Computed values

According to r2SCAN + spin-orbit coupling, n-type carriers in K₂NaGaP₂ [Ibam] has a Seebeck coefficient S at T = 600 K and doping concentration 1e+18 cm⁻³ of -666 μV/K, a Seebeck coefficient S at T = 600 K and doping concentration 1e+19 cm⁻³ of -468 μV/K, a Seebeck coefficient S at T = 600 K and doping concentration 1e+20 cm⁻³ of -282 μV/K and a Seebeck coefficient S at T = 600 K and doping concentration 1e+21 cm⁻³ of -135 μV/K.
At the r2SCAN + spin-orbit coupling level, n-type carriers in Pb₄SeBr₆ [Imm2] shows a Seebeck coefficient S at T = 600 K and doping concentration 1e+18 cm⁻³ of -568 μV/K, a Seebeck coefficient S at T = 600 K and doping concentration 1e+19 cm⁻³ of -372 μV/K and a Seebeck coefficient S at T = 600 K and doping concentration 1e+21 cm⁻³ of -56 μV/K.
According to HSE06 + spin-orbit coupling, p-type transport in InF [P4/nmm] has a Seebeck coefficient S at T = 600 K and doping concentration 1e+18 cm⁻³ of -16 μV/K, a Seebeck coefficient S at T = 600 K and doping concentration 1e+19 cm⁻³ of -16 μV/K, a Seebeck coefficient S at T = 600 K and doping concentration 1e+20 cm⁻³ of -15 μV/K and a Seebeck coefficient S at T = 600 K and doping concentration 1e+21 cm⁻³ of -1 μV/K.
At the r2SCAN + spin-orbit coupling level, electrons in Ag2SnSe3 [Imm2] (remark: The undoped crystal's own electrons and holes change the coefficient by 10 μV/K or more up to 10¹⁹ per cm³ at 300 K, up to 10²⁰ at 600 K and up to 10²⁰ at 900 K, and the second set's often at heavier doping and lower temperature too. Those values hang on the overlap, and on giving electrons and holes the same relaxation time. r2SCAN can close a real gap) shows a Seebeck coefficient S at T = 600 K and doping concentration 1e+18 cm⁻³ of -21 μV/K, a Seebeck coefficient S at T = 600 K and doping concentration 1e+19 cm⁻³ of -35 μV/K, a Seebeck coefficient S at T = 600 K and doping concentration 1e+20 cm⁻³ of -107 μV/K and a Seebeck coefficient S at T = 600 K and doping concentration 1e+21 cm⁻³ of -47 μV/K.
At the r2SCAN + spin-orbit coupling level, electrons in ZrRhBi [F-43m] (remark: The undoped crystal's own electrons and holes change the coefficient by 10 μV/K or more up to 10¹⁸ per cm³ at 900 K, and the second set's often at heavier doping and lower temperature too. Those values hang on the gap, and on giving electrons and holes the same relaxation time. HSE06 gives these bands a gap of 1.25 eV) shows a Seebeck coefficient S at T = 600 K and doping concentration 1e+18 cm⁻³ of -760 μV/K, a Seebeck coefficient S at T = 600 K and doping concentration 1e+19 cm⁻³ of -562 μV/K, a Seebeck coefficient S at T = 600 K and doping concentration 1e+20 cm⁻³ of -365 μV/K and a Seebeck coefficient S at T = 600 K and doping concentration 1e+21 cm⁻³ of -173 μV/K.
At the HSE06 + spin-orbit coupling level, n-type carriers in NaBN₂H₆ [P2₁/c] shows a Seebeck coefficient S at T = 600 K and doping concentration 1e+18 cm⁻³ of -684 μV/K, a Seebeck coefficient S at T = 600 K and doping concentration 1e+19 cm⁻³ of -486 μV/K, a Seebeck coefficient S at T = 600 K and doping concentration 1e+20 cm⁻³ of -290 μV/K and a Seebeck coefficient S at T = 600 K and doping concentration 1e+21 cm⁻³ of -113 μV/K.
According to HSE06 + spin-orbit coupling, p-type transport in KDP-type NH₆AsO₄ (remark: The holes are so heavy that they may hop rather than move in bands, which the calculation assumes) has a Seebeck coefficient S at T = 600 K and doping concentration 1e+18 cm⁻³ of 848 μV/K, a Seebeck coefficient S at T = 600 K and doping concentration 1e+19 cm⁻³ of 650 μV/K, a Seebeck coefficient S at T = 600 K and doping concentration 1e+20 cm⁻³ of 451 μV/K and a Seebeck coefficient S at T = 600 K and doping concentration 1e+21 cm⁻³ of 252 μV/K.
According to HSE06 + spin-orbit coupling, n-type carriers in YGaI [P-3m1] has a Seebeck coefficient S at T = 600 K and doping concentration 1e+18 cm⁻³ of -78 μV/K, a Seebeck coefficient S at T = 600 K and doping concentration 1e+19 cm⁻³ of -79 μV/K, a Seebeck coefficient S at T = 600 K and doping concentration 1e+20 cm⁻³ of -81 μV/K and a Seebeck coefficient S at T = 600 K and doping concentration 1e+21 cm⁻³ of -51 μV/K.
According to HSE06 + spin-orbit coupling, p-type transport in Zn₂InO₂(PO₄) [C2/c] has a Seebeck coefficient S at T = 600 K and doping concentration 1e+18 cm⁻³ of 789 μV/K, a Seebeck coefficient S at T = 600 K and doping concentration 1e+19 cm⁻³ of 591 μV/K, a Seebeck coefficient S at T = 600 K and doping concentration 1e+20 cm⁻³ of 394 μV/K and a Seebeck coefficient S at T = 600 K and doping concentration 1e+21 cm⁻³ of 201 μV/K.
According to HSE06 + spin-orbit coupling, holes in AgAlSeS [I212121] has a Seebeck coefficient S at T = 600 K and doping concentration 1e+18 cm⁻³ of 763 μV/K, a Seebeck coefficient S at T = 600 K and doping concentration 1e+19 cm⁻³ of 564 μV/K, a Seebeck coefficient S at T = 600 K and doping concentration 1e+20 cm⁻³ of 369 μV/K and a Seebeck coefficient S at T = 600 K and doping concentration 1e+21 cm⁻³ of 184 μV/K.
At the HSE06 + spin-orbit coupling level, p-type transport in SrV₂O₆ [C2/c] (remark: The holes are so heavy that they may hop rather than move in bands, which the calculation assumes) shows a Seebeck coefficient S at T = 600 K and doping concentration 1e+18 cm⁻³ of 842 μV/K, a Seebeck coefficient S at T = 600 K and doping concentration 1e+19 cm⁻³ of 644 μV/K, a Seebeck coefficient S at T = 600 K and doping concentration 1e+20 cm⁻³ of 446 μV/K and a Seebeck coefficient S at T = 600 K and doping concentration 1e+21 cm⁻³ of 249 μV/K.
At the HSE06 + spin-orbit coupling level, n-type carriers in CaRhIn₄ [Pmma] shows a Seebeck coefficient S at T = 600 K and doping concentration 1e+18 cm⁻³ of 1 μV/K, a Seebeck coefficient S at T = 600 K and doping concentration 1e+19 cm⁻³ of 1 μV/K, a Seebeck coefficient S at T = 600 K and doping concentration 1e+20 cm⁻³ of 1 μV/K and a Seebeck coefficient S at T = 600 K and doping concentration 1e+21 cm⁻³ of 3 μV/K.